Compound  Space group  Method  Result
HfSe2  #166  r2SCAN+rVV10 and r2SCAN  electron Fröhlich coupling constant 1.33; polaronic binding energy of a conduction electron 31 meV; polaron effective mass m*p (electron) 0.55 m_0; hole Fröhlich coupling constant 1.18; hole-polaron binding energy Eb 27 meV; hole effective mass including the polaron correction 0.48 m_0
ScOF  #14  DFT-r2SCAN  electron Fröhlich coupling constant 8.28; hole Fröhlich coupling constant 6.12; mean longitudinal optical phonon energy 75 meV
geikielite (MgTiO3)  R-3  DFT-r2SCAN  electron Fröhlich coupling constant 5.30; mean longitudinal optical phonon energy 88 meV
Ag3SnP7  #11  DFT-r2SCAN  electron Fröhlich coupling constant 0.087; polaronic binding energy of a conduction electron 1.7 meV; polaron effective mass m*p (electron) 0.38 m_0; hole Fröhlich coupling constant 0.111; hole-polaron binding energy Eb 2.1 meV; hole effective mass including the polaron correction 0.59 m_0
AuGaTe  #14  r2SCAN+rVV10 and r2SCAN  electron Fröhlich coupling constant 0.149; polaronic binding energy of a conduction electron 2.7 meV; polaron effective mass m*p (electron) 0.14 m_0; hole Fröhlich coupling constant 0.220; hole-polaron binding energy Eb 3.9 meV; hole effective mass including the polaron correction 0.25 m_0
antifluorite K2O  #225  DFT-r2SCAN  electron Fröhlich coupling constant 2.44; polaronic binding energy of a conduction electron 111 meV; polaron effective mass m*p (electron) 0.67 m_0; hole Fröhlich coupling constant 9.06; mean longitudinal optical phonon energy 44 meV
Ca3ZnO4  Pmn21  DFT-r2SCAN  electron Fröhlich coupling constant 1.81; polaronic binding energy of a conduction electron 122 meV; polaron effective mass m*p (electron) 0.60 m_0; hole Fröhlich coupling constant 5.48; hole-polaron binding energy Eb 396 meV; mean longitudinal optical phonon energy 66 meV
C18H16N14O2Zn  #2  r2SCAN+rVV10 and r2SCAN  electron Fröhlich coupling constant 3.59; polaronic binding energy of a conduction electron 125 meV; mean longitudinal optical phonon energy 34 meV
Ba2In2O5  #123  DFT-r2SCAN  electron Fröhlich coupling constant 1.75; polaronic binding energy of a conduction electron 71 meV; polaron effective mass m*p (electron) 0.31 m_0; hole Fröhlich coupling constant 4.06; hole-polaron binding energy Eb 169 meV; mean longitudinal optical phonon energy 40 meV
ordered SrZr0.75Ti0.25O3  #2  DFT-r2SCAN  electron Fröhlich coupling constant 3.20; polaronic binding energy of a conduction electron 238 meV; mean longitudinal optical phonon energy 72 meV
Mg3AsN  #127  DFT-r2SCAN  electron Fröhlich coupling constant 0.860; polaronic binding energy of a conduction electron 38 meV; polaron effective mass m*p (electron) 0.36 m_0; hole Fröhlich coupling constant 1.01; hole-polaron binding energy Eb 45 meV; hole effective mass including the polaron correction 0.58 m_0
Mg30CdZnO32  #123  DFT-r2SCAN  electron Fröhlich coupling constant 1.79; polaronic binding energy of a conduction electron 157 meV; polaron effective mass m*p (electron) 0.55 m_0; hole Fröhlich coupling constant 4.76; hole-polaron binding energy Eb 435 meV; mean longitudinal optical phonon energy 85 meV
sphalerite (ZnS)  -  DFT-r2SCAN  electron Fröhlich coupling constant 0.531; polaronic binding energy of a conduction electron 23 meV; polaron effective mass m*p (electron) 0.22 m_0; hole Fröhlich coupling constant 1.04; hole-polaron binding energy Eb 45 meV; hole effective mass including the polaron correction 0.98 m_0
LuYO3  P63/mmc  DFT-r2SCAN  electron Fröhlich coupling constant 2.41; polaronic binding energy of a conduction electron 138 meV; polaron effective mass m*p (electron) 0.71 m_0; hole Fröhlich coupling constant 4.14; hole-polaron binding energy Eb 248 meV; mean longitudinal optical phonon energy 55 meV
Sr4(CN2)N2  Pnma  DFT-r2SCAN  electron Fröhlich coupling constant 2.05; polaronic binding energy of a conduction electron 83 meV; polaron effective mass m*p (electron) 0.68 m_0; hole Fröhlich coupling constant 8.18; mean longitudinal optical phonon energy 39 meV
frohbergite (FeTe2)  -  DFT-r2SCAN  electron Fröhlich coupling constant 0.303; polaronic binding energy of a conduction electron 11 meV; polaron effective mass m*p (electron) 1.6 m_0; hole Fröhlich coupling constant 0.170; hole-polaron binding energy Eb 5.9 meV; hole effective mass including the polaron correction 0.44 m_0
Ga5As2PS3  Pmm2  DFT-r2SCAN  electron Fröhlich coupling constant 0.336; polaronic binding energy of a conduction electron 11 meV; polaron effective mass m*p (electron) 0.19 m_0; mean longitudinal optical phonon energy 34 meV
Ge(PO4)F  #62  DFT-r2SCAN  electron Fröhlich coupling constant 2.20; polaronic binding energy of a conduction electron 173 meV; polaron effective mass m*p (electron) 0.77 m_0; mean longitudinal optical phonon energy 76 meV
CsZn4(BO3)(PO4)2  #11  DFT-r2SCAN  electron Fröhlich coupling constant 3.36; polaronic binding energy of a conduction electron 142 meV; polaron effective mass m*p (electron) 1.0 m_0; hole Fröhlich coupling constant 15.3; mean longitudinal optical phonon energy 40 meV
RbH2PO4·H2O  #14  DFT-r2SCAN  electron Fröhlich coupling constant 3.89; polaronic binding energy of a conduction electron 183 meV; polaron effective mass m*p (electron) 1.2 m_0; hole Fröhlich coupling constant 23.2; mean longitudinal optical phonon energy 45 meV
Zn3ScGaO6  #160  DFT-r2SCAN  electron Fröhlich coupling constant 1.33; polaronic binding energy of a conduction electron 95 meV; polaron effective mass m*p (electron) 0.42 m_0; hole Fröhlich coupling constant 3.88; hole-polaron binding energy Eb 286 meV; hole effective mass including the polaron correction 14 m_0
NaMgSb  #129  r2SCAN+rVV10 and r2SCAN  electron Fröhlich coupling constant 1.02; polaronic binding energy of a conduction electron 22 meV; polaron effective mass m*p (electron) 0.49 m_0; hole Fröhlich coupling constant 1.30; hole-polaron binding energy Eb 29 meV; hole effective mass including the polaron correction 0.64 m_0
SrNiO3  #186  r2SCAN+U  electron Fröhlich coupling constant 3.50; polaronic binding energy of a conduction electron 133 meV; polaron effective mass m*p (electron) 3.7 m_0; hole Fröhlich coupling constant 3.61; hole-polaron binding energy Eb 136 meV; hole effective mass including the polaron correction 4.3 m_0
CsCu3S2  #164  r2SCAN+rVV10 and r2SCAN  electron Fröhlich coupling constant 1.13; polaronic binding energy of a conduction electron 16 meV; polaron effective mass m*p (electron) 0.55 m_0; hole Fröhlich coupling constant 1.47; hole-polaron binding energy Eb 21 meV; hole effective mass including the polaron correction 1.1 m_0